First-principles data

Task: estimate the DFT-LDA result for corundum-type indium oxide in R-3c, No. 167.
Answer: unit cell volume (hexagonal axes) 376.9 Å³ and number of atoms in the cell 30

Task: estimate the rMS-RPBEl result for RhPt2Zn in P4/mmm, No. 123.
Answer: volume of the conventional unit cell 57.04 Å³ and number of formula units Z 1

Task: estimate the PBE+D3(BJ) result for Sb2STe2 in R3m, No. 160.
Answer: cell volume (hexagonal axes) 426.6 Å³ and number of atoms in the cell 15

Q: What does GGA-PBEsol give for Ti2WMoSi4 in Pmm2?
A: The unit cell volume is 114.5 Å³ and the number of atoms in the cell is 8.

Q: What does optPBE-vdW give for YTe2 in P4/nmm?
A: The cell volume (6 atoms) is 178.7 Å³.

Q: What does r2SCAN meta-GGA give for NaNi17CuIn36Sn5 in P1, No. 1?
A: The volume of the unit cell (Z = 1) is 1170 Å³.

Task: estimate the PET-OMat-S (machine-learned potential) result for ZrCrN in P4/nmm, No. 129.
Answer: cell volume 73.87 Å³ and number of atoms in the cell 6

Task: estimate the GGA-PBE result for rock-salt titanium nitride.
Answer: unit cell volume (8 atoms) 77.24 Å³

Task: estimate the r2SCAN meta-GGA result for gadolinium aluminum garnet in Ia-3d, No. 230.
Answer: volume of the conventional unit cell (Z = 8) 1774 Å³

Task: estimate the r²SCAN+U result for K2AgFeF6 in Fm-3m, No. 225.
Answer: unit cell volume 630.8 Å³ and number of atoms in the cell 40

Q: What does GGA-PBEsol give for spinel zinc gallate in Fd-3m, No. 227?
A: The volume of the unit cell (Z = 8) is 590.8 Å³.

Q: What does rVV10 give for tin(II) bromide in C2/m, No. 12?
A: The volume of the unit cell is 576.8 Å³ and the number of formula units Z is 6.